According to r2SCAN+rVV10, BaCa2SnBr8 (P2/m) has a mean Bader basin volume (Ba) of 28.0 Å³, a mean Bader basin volume (Ca) of 14.1 Å³, a mean Bader basin volume (Sn) of 23.5 Å³ and a mean Bader basin volume (Br) of 42.1 Å³. According to r2SCAN+rVV10, Na2AuBi (Cmcm) has a field gradient Vzz (Na) of -0.40 ×10²¹ V/m², a field gradient's asymmetry (Na) of 0.26, a quadrupole coupling size (Na) of 1.01 MHz, a highest NQR line (Na) of 0.510 MHz, a field gradient Vzz (Bi) of -38.6 ×10²¹ V/m² and a field gradient's asymmetry (Bi) of 0.63. According to DFT (r2SCAN), U3Si (I4/mmm) (started as C2/m) has a density of states within about 0.2 eV of the Fermi level of 1.826 states/eV per atom and an energy relative to the Fmmm structure of 0.000 meV/atom. According to r2SCAN with HSE06 band edges, MoN/AlAs (110) (remark: this method failed a lab check: a barrier's change between two contacts on one III–V crystal; this method failed a lab check: a barrier's change between two nitrides or other such compounds on Si or Ge) has an electron barrier of 0.82 eV and a hole barrier of 1.17 eV. At the r2SCAN+rVV10 level, C6H9F6NdO9 (P-1) shows an energy of formation of -1.41 eV/atom. According to DFT (r2SCAN), Sr3In2Ge (Cmcm) has an elastic constant (C44) of 25.8 GPa, an elastic constant (C55) of 31.8 GPa and an elastic constant (C66) of 17.5 GPa. According to DFT (r2SCAN), Sc3NiAl5 (P-62m) has a width of hyperbolic range of 0.00 eV and a mean interband ε2 from 800 to 2500 nm of 32. At the hybrid DFT (HSE06) level, LaInP2S6 (P2_1) shows a calculated least direct gap of 2.54 eV and a calculated band gap with spin-orbit coupling of 2.37 eV. According to hybrid DFT (HSE06), amorphous Si46Al38Sc16 oxynitride with 23% N (remark: a learned potential made the glass) has a calculated gap with tail states of 4.491 eV. According to DD-PBE0, Ca2MgPAs (Cmc21) (+2.4% biaxial strain in the (010) plane, other dimensions held) has a calculated smallest direct gap of 2.264 eV. At the DFT (r2SCAN) level, CuCdAlS3 (Cm) (remark: signs depend on the cell's orientation) shows a Pockels coefficient (r53) of 0.67 pm/V, a Pockels coefficient (r51) of -0.32 pm/V, a Pockels coefficient (r62) of 0.27 pm/V and a Pockels coefficient (r21) of 0.22 pm/V. According to hybrid DFT (HSE06), C on P's site in AlSiP3 (Pnma) (site 8d at 0.11 0.06 0.61) has a transition level above valence band (0/-1) of 0.02 eV and a transition level below conduction band (0/-1) of 0.85 eV. At the hybrid DFT (HSE06) level, C18H8Cl4O2 (C2/c) shows a calculated band gap of 3.71 eV. According to hybrid DFT (HSE06), interstitial Ag in silver metagermanate (P2_12_12_1) has a transition level above valence band (+1/0) of 1.23 eV and a transition level below conduction band (+1/0) of 0.09 eV. At the r2SCAN+rVV10 level, the (20-21) face of WC-type zirconium monosulfide shows a surface energy of 1.98 J/m2. According to DFT (r2SCAN), Sr7AuGa16Te16Se16 (P2) has a calculated band gap of 0.37 eV.